Crystal & Symmetry & Theory & Result \\
\hline
tetragonal La6SnSb & P4/mmm & r2SCAN & unscreened Drude ħω_p 4.22 eV; minimum principal-axis bare plasma energy ħω_p,min 3.99 eV; lowest volume plasmon energy E_p 10.18 eV; localized surface plasmon resonance quality factor −ε_1/ε_2 at 633 nm 0.59; solar-weighted absorptance of an optically thick sample 35 %; visible light transmittance of a 10 nm film 32 % \\
monoclinic Ir3PdSi4 & Pm & r2SCAN & unscreened Drude ħω_p 3.61 eV; minimum principal-axis bare plasma energy ħω_p,min 1.80 eV; lowest volume plasmon energy E_p 21.36 eV; solar-weighted absorptance of an optically thick sample 56 %; visible light transmittance of a 10 nm film 31 %; bandwidth of hyperbolic dispersion 0.37 eV \\
cubic NiIrZnIn & F-43m & r2SCAN & unscreened Drude ħω_p 5.82 eV; lowest volume plasmon energy E_p 13.27 eV; localized surface plasmon resonance quality factor −ε_1/ε_2 at 633 nm 0.26; solar-weighted absorptance of an optically thick sample 39 %; visible light transmittance of a 10 nm film 28 %; interband ε_2 averaged over 800–2500 nm 24 \\
orthorhombic La3Ga3Al8 & Immm & r2SCAN & unscreened Drude ħω_p 4.05 eV; minimum principal-axis bare plasma energy ħω_p,min 3.62 eV; lowest volume plasmon energy E_p 13.57 eV; localized surface plasmon resonance quality factor −ε_1/ε_2 at 633 nm 0.25; solar-weighted absorptance of an optically thick sample 33 %; visible light transmittance of a 10 nm film 16 % \\
rhombohedral Y8CSe3S3 & R-3m & r2SCAN & unscreened Drude ħω_p 2.60 eV; minimum principal-axis bare plasma energy ħω_p,min 2.06 eV; lowest volume plasmon energy E_p 13.15 eV; localized surface plasmon resonance quality factor −ε_1/ε_2 at 633 nm 0.64; solar-weighted absorptance of an optically thick sample 49 %; visible light transmittance of a 10 nm film 60 % \\
HfPdPtIn & F-43m & r2SCAN & unscreened Drude ħω_p 4.92 eV; lowest volume plasmon energy E_p 13.01 eV; localized surface plasmon resonance quality factor −ε_1/ε_2 at 633 nm 0.38; solar-weighted absorptance of an optically thick sample 43 %; visible light transmittance of a 10 nm film 48 %; interband ε_2 averaged over 800–2500 nm 35 \\
hexagonal ScHfSnC & P63mc & r2SCAN & unscreened Drude ħω_p 3.89 eV; minimum principal-axis bare plasma energy ħω_p,min 1.42 eV; lowest volume plasmon energy E_p 15.60 eV; solar-weighted absorptance of an optically thick sample 46 %; visible light transmittance of a 10 nm film 27 %; bandwidth of hyperbolic dispersion 0.06 eV \\
monoclinic SrZn11Ga & C2/m & r2SCAN & unscreened Drude ħω_p 5.68 eV; minimum principal-axis bare plasma energy ħω_p,min 4.83 eV; lowest volume plasmon energy E_p 12.09 eV; localized surface plasmon resonance quality factor −ε_1/ε_2 at 633 nm 0.67; solar-weighted absorptance of an optically thick sample 24 %; visible light transmittance of a 10 nm film 11 % \\
tetragonal Mg3Ag12Ga & P4/mmm & r2SCAN & unscreened Drude ħω_p 7.67 eV; minimum principal-axis bare plasma energy ħω_p,min 7.41 eV; lowest volume plasmon energy E_p 7.47 eV; localized surface plasmon resonance quality factor −ε_1/ε_2 at 633 nm 4.1; solar-weighted absorptance of an optically thick sample 15 %; visible light transmittance of a 10 nm film 50 % \\
orthorhombic Ti2Nb3B6 & Cmmm & r2SCAN & unscreened Drude ħω_p 3.63 eV; minimum principal-axis bare plasma energy ħω_p,min 2.97 eV; lowest volume plasmon energy E_p 22.13 eV; solar-weighted absorptance of an optically thick sample 45 %; visible light transmittance of a 10 nm film 26 %; bandwidth of hyperbolic dispersion 0.00 eV \\
LaPd5Au2 & I4/mmm & r2SCAN & unscreened Drude ħω_p 3.66 eV; minimum principal-axis bare plasma energy ħω_p,min 3.53 eV; lowest volume plasmon energy E_p 22.85 eV; localized surface plasmon resonance quality factor −ε_1/ε_2 at 633 nm 0.11; solar-weighted absorptance of an optically thick sample 42 %; visible light transmittance of a 10 nm film 23 % \\
monoclinic Ca2Ir2In3Ga & Cm & r2SCAN & unscreened Drude ħω_p 4.45 eV; minimum principal-axis bare plasma energy ħω_p,min 2.89 eV; lowest volume plasmon energy E_p 12.76 eV; localized surface plasmon resonance quality factor −ε_1/ε_2 at 633 nm 0.18; solar-weighted absorptance of an optically thick sample 42 %; visible light transmittance of a 10 nm film 33 % \\
tetragonal HfPd6Sn & P4/mmm & r2SCAN & unscreened Drude ħω_p 3.21 eV; minimum principal-axis bare plasma energy ħω_p,min 3.02 eV; solar-weighted absorptance of an optically thick sample 41 %; visible light transmittance of a 10 nm film 14 %; bandwidth of hyperbolic dispersion 0.00 eV; interband ε_2 averaged over 800–2500 nm 30 \\
orthorhombic LaPdGa4 & Cmcm & r2SCAN & unscreened Drude ħω_p 4.52 eV; minimum principal-axis bare plasma energy ħω_p,min 3.72 eV; lowest volume plasmon energy E_p 13.70 eV; localized surface plasmon resonance quality factor −ε_1/ε_2 at 633 nm 0.46; solar-weighted absorptance of an optically thick sample 33 %; visible light transmittance of a 10 nm film 19 % \\
tetragonal ScNiPtZn & I-4m2 & r2SCAN & unscreened Drude ħω_p 5.05 eV; minimum principal-axis bare plasma energy ħω_p,min 3.51 eV; lowest volume plasmon energy E_p 13.54 eV; localized surface plasmon resonance quality factor −ε_1/ε_2 at 633 nm 0.20; solar-weighted absorptance of an optically thick sample 40 %; visible light transmittance of a 10 nm film 26 % \\
tetragonal La2PdAl7 & P-4m2 & r2SCAN & unscreened Drude ħω_p 2.91 eV; minimum principal-axis bare plasma energy ħω_p,min 2.10 eV; lowest volume plasmon energy E_p 13.58 eV; localized surface plasmon resonance quality factor −ε_1/ε_2 at 633 nm 0.30; solar-weighted absorptance of an optically thick sample 37 %; visible light transmittance of a 10 nm film 19 % \\